Simulation summary

Within r2SCAN meta-GGA, a Re$_3$W electrode on a-Al$_2$O$_3$ (remark: a learned potential made the glass; this method failed a lab check: effective work function on HfO₂) is found to have an effective work function (EWF) of 4.148 eV.